Compound  Symmetry  Theory  Result
trigonal Ba₃Sc₂NpO₉  No. 164  r2SCAN+U  cell volume V (Z = 1) 222.4 Å³
FeAl2F9  P-3m1  PBE+U  cell volume V 155.3 Å³; number of atoms in the cell 12
tetragonal Hf₁₃Ta₂WC₉N₇  No. 123  DFT-r2SCAN  cell volume V (Z = 2) 755.8 Å³
TmCoC  P42/mmc  DFT-r2SCAN  cell volume V 87.30 Å³; number of atoms in the cell 6
monoclinic PtRh₂O₄  No. 10  r2SCAN+rVV10  cell volume V 156.2 Å³; number of atoms in the cell 14
trigonal LiYSe₂  No. 156  r2SCAN+rVV10  cell volume V (28 atoms) 648.2 Å³; volume per atom 23.15 Å³
orthorhombic La₂S₃  No. 62  PET-OMat-S (machine-learned potential)  cell volume V 503.1 Å³; number of formula units Z 4
monoclinic Ba₂BiTaO₆  No. 12  DFT-PBEsol  cell volume V 310.7 Å³; number of formula units Z 2; volume per atom 15.53 Å³